Simulation summary

optB88-vdW gives orthorhombic AuKSe in Cmcm a theoretical widest gap near the Fermi level of 1.806 eV and a theoretical gap between filled and empty levels of 1.806 eV.